- AlLiRbCsH6 in P3m1, trigonal: DFT (r2SCAN) cell volume 155.0 Å³, number of atoms in the cell 10, volume per atom 15.50 Å³
- Pt2Ca3Sr2 in C2/m, monoclinic: DFT (r2SCAN) unit cell volume 439.3 Å³, number of atoms in the cell 14